{"formula": "HfGaAs2F", "sg": "P-6m2", "xc": "PET-MAD-S 1.6 (machine-learned potential)", "unit cell volume (5 atoms) [Å³]": 101.5}
{"formula": "Ti6TeSe", "sg": "Pm-3", "xc": "SG4", "unit cell volume (8 atoms) [Å³]": 128.6}
{"formula": "YSc4N5", "sg": "I4/m", "xc": "MACE-MPA-0 (machine-learned potential)", "unit cell volume (20 atoms) [Å³]": 244.9}
{"formula": "Ni3FeCd2O8", "sg": "R-3m", "xc": "PBE+U", "unit cell volume (hexagonal axes, 42 atoms) [Å³]": 494.8}
{"formula": "Zn2Cu3O5", "sg": "P-4m2", "xc": "r2SCAN meta-GGA", "unit cell volume [Å³]": 894.4, "number of formula units Z": 8}
{"formula": "YAs2O4Cl", "sg": "Amm2", "xc": "r2SCAN+rVV10", "unit cell volume [Å³]": 249.3, "number of formula units Z": 2}
{"formula": "Al2PtRu", "sg": "P4/mmm", "xc": "r2SCAN meta-GGA", "unit cell volume [Å³]": 54.42, "number of formula units Z": 1, "volume per atom [Å³]": 13.61}
{"formula": "AgCs", "sg": "Fm-3m", "xc": "r2SCAN+rVV10", "unit cell volume [Å³]": 413.4, "number of atoms in the cell": 8}